First-principles data

Within r²SCAN, tetragonal Ti₄CN₂ [I4/mmm] is found to have a conventional cell volume (Z = 2) of 153.9 Å³.
trigonal BaCu₂GeS₄ [P3₁21] was studied in PBE, where its conventional cell volume (Z = 3) equals 530.9 Å³ and its volume per atom equals 22.12 Å³.
Within PBEsol, LiWO2 [R-3m] is found to have a conventional cell volume (hexagonal axes) of 107.2 Å³ and a number of formula units Z of 3.
Within r²SCAN, hexagonal Pa₂Ru₃Ga [P6₃/mmc] is found to have a conventional cell volume (Z = 2) of 211.1 Å³.
trigonal CoCuAl₃ [P3m1] was studied in PET-OMat-S (machine-learned potential), where its conventional cell volume equals 71.06 Å³ and its number of formula units Z equals 1.
monoclinic K₂Cd₂O₃ [P2₁/c] was studied in r²SCAN, where its conventional cell volume equals 254.8 Å³ and its number of formula units Z equals 2.
Within r2SCAN+rVV10, monoclinic Hf(SeO₃)₂ [P2₁/c] is found to have a conventional cell volume of 279.0 Å³ and a number of atoms in the cell of 18.
C15 NbCr₂ was studied in HSE12s, where its conventional cell volume (Z = 8) equals 321.4 Å³.
Within PBEsol, orthorhombic K₂Mg₃SiP₄ [C222] is found to have a conventional cell volume (Z = 2) of 474.1 Å³.
Within HSE06, trigonal Ga₄Al₂AsSb₅ [P3m1] is found to have a conventional cell volume (Z = 1) of 337.0 Å³.
Within r²SCAN, orthorhombic ZnIn₂SnP₄ [Pmm2] is found to have a conventional cell volume (8 atoms) of 193.7 Å³ and a volume per atom of 24.21 Å³.
Within HISS, tetragonal W₃Li₂ [I4/mmm] is found to have a conventional cell volume (Z = 2) of 154.4 Å³.
tetragonal Au₃Cu [P4/mmm] was studied in rev-vdW-DF2, where its conventional cell volume equals 64.34 Å³ and its number of formula units Z equals 1.
Within r²SCAN, orthorhombic La₃Ag₃Ga₆AlIn₂ [F222] is found to have a conventional cell volume (Z = 4) of 1283 Å³.
Within r²SCAN, calcite-type SrCO3 [R-3c] is found to have a conventional cell volume (hexagonal axes) of 432.3 Å³ and a number of atoms in the cell of 30.
tetragonal CuY₃N₂S₂ [P4̄m2] was studied in LAK, where its conventional cell volume (Z = 1) equals 168.9 Å³.